DFT results

We ran r2SCAN meta-GGA on rhombohedral OsAlCl₆ [R3̄m, No. 166] (remark: not the ground state) and found that its magnetic moment is 0.0 μB per atom. When tetragonal PtS [I4/mmm, No. 139] is calculated with HSE06 hybrid DFT, the magnetic moment is 0.0 μB per atom. When hexagonal TaMoAs₂ [P6̄m2, No. 187] is calculated with r2SCAN meta-GGA, the magnetic moment is 0.0 μB per atom. We ran r2SCAN meta-GGA on hexagonal Y₂NiRh₃ [P6₃/mmc, No. 194] and found that its magnetic moment is 0.1 μB per atom. We ran r2SCAN meta-GGA on hexagonal UOs₂ [P6₃/mmc, No. 194] and found that its magnetic moment is 0.6 μB per atom. We ran r2SCAN meta-GGA on cubic TiCoRhGa [F4̄3m, No. 216] and found that its magnetic moment is 0.0 μB per atom. When tetragonal FeRhAl₂ [P4/mmm, No. 123] is calculated with r2SCAN meta-GGA, the magnetic moment is 0.1 μB per atom. We ran r2SCAN meta-GGA on Ti2MnFe [Pm-3m] (remark: doubtful) and found that its magnetic moment is 0.2 μB per atom. When HfMn2Zn3 [P4/mmm] (on the lattice of HfTi2Zn3) is calculated with r2SCAN meta-GGA, the magnetic moment is 1.3 μB per atom. When RbMnAcBr6 [P-31c] is calculated with r2SCAN+U+rVV10, the magnetic moment is 0.0 μB per atom. We ran r2SCAN meta-GGA on BaAu3GaS4 [Pbca] and found that its magnetic moment is 0.0 μB per atom. We ran r2SCAN meta-GGA on monoclinic SrWN₃ [C2/c, No. 15] and found that its magnetic moment is 0.0 μB per atom. When orthorhombic VAlF₅ [Immm, No. 71] is calculated with DFT-LDA, the magnetic moment is 0.4 μB per atom. When orthorhombic CuZn₂ [Cmcm, No. 63] is calculated with r2SCAN+rVV10, the magnetic moment is 0.0 μB per atom. When orthorhombic GaTiSbO₆ [Fdd2, No. 43] is calculated with r2SCAN+rVV10, the magnetic moment is 0.0 μB per atom. We ran r2SCAN meta-GGA on trigonal NiScIO₆ [P3̄1c, No. 163] and found that its magnetic moment is 0.0 μB per atom.